rhombohedral CrCl3 (R-3), sheet, 2 layers; LDA; energy of cleavage: 0.18 J/m^2
Sb$_{2}$O$_{5}$ (F$\bar{4}$3m, cubic); r²SCAN; ρ$_{calc}$: 4.69 g/cm^3; energy relative to the most stable decomposition products: 335 meV atom⁻¹; cohesive energy E$_{c}$: 3.84 eV per atom; vs experiment: Sb2O5 (C2/c): density 6.7 g/cm³, cohesive energy 4.2 eV per atom
Tm(OH)2Cl (P21/m); Boltzmann equation in r²SCAN+rVV10; mean κ$_{lat}$ at T = 300 K obtained by solving the phonon Boltzmann equation with r2SCAN force constants: 5.56 W/mK; lowest directional κ$_{L}$ at 300 K (r2SCAN, phonon BTE): 2.78 W/mK; wave-like tunneling fraction of the lattice thermal conductivity at 300 K from the Boltzmann transport equation with r2SCAN: 5 %; mean fractional phonon linewidth ⟨Γ/ω⟩ at T = 300 K from vdW-corrected r²SCAN: 5.0 %; κ$_{L}$,max/κ$_{L}$,min (r2SCAN+vdW, 300 K): 3.1
AuRbBr$_{3}$ (C2/m, monoclinic); r²SCAN+rVV10; magnetic moment: 0.00 μ_B/atom